* Be₂SbTaAs₄ [Pmm2]: PBEsol volume of the conventional unit cell (Z = 1) 173.6 Å³
* MgRb₂SiS₄ [I4̄2m]: r²SCAN+rVV10 volume of the conventional unit cell 397.8 Å³, number of atoms in the cell 16
* PtMg₆O₈ [Cmcm]: HSE06 volume of the conventional unit cell (Z = 4) 599.4 Å³, volume per atom 9.990 Å³
* Cs₃BO₃ (cesium orthoborate) [P6₃/m]: PBEsol volume of the conventional unit cell 403.5 Å³, number of atoms in the cell 14